Simulation summary

According to DFT (PBEsol), CuAu-type InGaAs2 has a unit cell volume of 102.0 Å³, a number of formula units Z of 1 and a volume per atom of 25.51 Å³.
According to DFT-LDA, CaB2O4 [Cccm] has a unit cell volume of 260.5 Å³, a number of formula units Z of 4 and a volume per atom of 9.304 Å³.
At the DFT (PBEsol) level, Cs2RbNa15As6 [P31m] shows a unit cell volume (Z = 1) of 710.0 Å³.
According to HSE06 hybrid DFT, In2V2O7 [Fd-3m] has a unit cell volume (Z = 8) of 943.4 Å³.
According to HSE06 hybrid DFT, LaAsO4 [I41/amd] has a unit cell volume of 358.6 Å³, a number of formula units Z of 4 and a volume per atom of 14.94 Å³.
At the DFT (PBE) level, Ti2VMoSi4 [Pmm2] shows a unit cell volume (8 atoms) of 115.6 Å³.
At the r2SCAN+rVV10 level, K2TiS3 [C2/c] shows a unit cell volume (Z = 4) of 622.6 Å³ and a volume per atom of 25.94 Å³.
At the DFT (PBE) level, SiGeSeS3 [P1] shows a unit cell volume of 151.2 Å³, a number of formula units Z of 1 and a volume per atom of 25.20 Å³.
According to PET-OMat-S (machine-learned potential), Ba3P2 [P-3m1] has a unit cell volume of 182.6 Å³ and a number of atoms in the cell of 5.
According to DFT (PBE), Ag2S [Cmcm] has a unit cell volume of 271.8 Å³ and a number of formula units Z of 4.
At the DFT (PBEsol) level, ScIn2GaN4 [C2/m] shows a unit cell volume of 183.4 Å³ and a number of formula units Z of 2.
According to rigid-ion Morse (force field), CaIrO3-type MgGeO3 has a unit cell volume (Z = 4) of 187.9 Å³.
At the DFT (PBE) level, MgYAuSn [F-43m] shows a unit cell volume (16 atoms) of 367.0 Å³ and a volume per atom of 22.94 Å³.
At the N12 level, SrZnInGa2 [Imm2] shows a unit cell volume (Z = 2) of 216.6 Å³.
According to DFT (PBEsol), NaLi5Sb2 [P3m1] has a unit cell volume of 167.8 Å³ and a number of atoms in the cell of 8.
At the MACE-MPA-0 (machine-learned potential) level, Hf2ZrSnO8 [Pmm2] shows a unit cell volume (12 atoms) of 138.1 Å³ and a volume per atom of 11.51 Å³.
At the r2SCAN meta-GGA level, TaMoO4 [I41md] shows a unit cell volume of 284.6 Å³ and a number of atoms in the cell of 24.
According to r2SCAN meta-GGA, Sc3Pd2Au3 [P-62m] has a unit cell volume (Z = 1) of 146.7 Å³.
At the DFT (PBEsol) level, CuGaSTe [I212121] shows a unit cell volume (16 atoms) of 356.8 Å³.
At the BEEF-vdW level, NdTe2 [P4/nmm] shows a unit cell volume of 190.2 Å³, a number of atoms in the cell of 6 and a volume per atom of 31.70 Å³.
At the DFT (PBEsol) level, InSbO4 [F-43m] shows a unit cell volume of 703.4 Å³ and a number of atoms in the cell of 24.
At the DFT (PBEsol) level, SrMg5Bi4 [P-3m1] shows a unit cell volume of 294.4 Å³ and a number of formula units Z of 1.
At the r2SCAN meta-GGA level, Hf6Ir16Si7 [Fm-3m] shows a unit cell volume (116 atoms) of 1735 Å³ and a volume per atom of 14.96 Å³.
According to rev-vdW-DF2, ordered Sn1.5Si0.5Pb3 [R3m] has a unit cell volume (hexagonal axes, 30 atoms) of 1189 Å³.